| formula | space group | theory | result |
|---|---|---|---|
| C$_{48}$H$_{20}$Cl$_4$ | P$\bar{1}$ | PET-MAD-S 1.6+D3(BJ) (machine-learned potential) | unit cell volume (Z = 1) 765.1 Å³ |
| LiSrAs | P63/mmc | DFT (PBEsol) | unit cell volume 138.7 Å³; number of atoms in the cell 6 |
| Ba6AsH6I3 | R-3m | DFT (r2SCAN) | unit cell volume (hexagonal axes, 48 atoms) 1363 Å³ |
| Tb$_2$FeNiC$_2$ | P4$_2$/mnm | DFT (r2SCAN) | unit cell volume 186.1 Å³; number of atoms in the cell 12 |
| Na6O2BrCl | Fm-3m | DFT (PBEsol) | unit cell volume (40 atoms) 736.9 Å³; volume per atom 18.42 Å³ |
| Ti5VFe4 | P4/mmm | DFT (r2SCAN) | unit cell volume (10 atoms) 132.9 Å³; volume per atom 13.29 Å³ |
| MgCo3O4 | Pm | SevenNet-l3i5 (machine-learned potential) | unit cell volume 98.40 Å³; number of formula units Z 1 |
| FeCu$_4$CoAl$_6$ | Amm2 | hybrid DFT (HSE06) | unit cell volume (Z = 2) 298.9 Å³ |